Q: What does r²SCAN give for Ca2Pt3Zn (R-3m)?
A: The field gradient Vzz (Ca) is -0.18 ×10²¹ V/m², the field gradient's asymmetry (Ca) is 0.00, the quadrupole coupling size (Ca) is 0.181 MHz, the highest NQR line (Ca) is 0.039 MHz, the field gradient Vzz (Zn) is -7.41 ×10²¹ V/m² and the field gradient's asymmetry (Zn) is 0.00.